MS1 predicts that Bi1 In1 Na2 Te4 (#10) has a conventional cell volume (8 atoms) of 252.1 Å³.
DFT (PBEsol) predicts that NaZnN (F-43m) has a cell volume V of 146.0 Å³, a number of atoms in the cell of 12 and a volume per atom of 12.17 Å³.